formula  theory  remark  S(300 K) [uV/K]
melt-quenched amorphous Ni–Si–N (55 at.% Ni, 14 at.% Si and 31 at.% N)  r²SCAN  a learned potential made the glass; not converged  2.7
a-TaCu (atomic ratio Ta:Cu = 50:50)  r²SCAN  a learned potential made the glass; some cells are partly ordered; not converged  1.0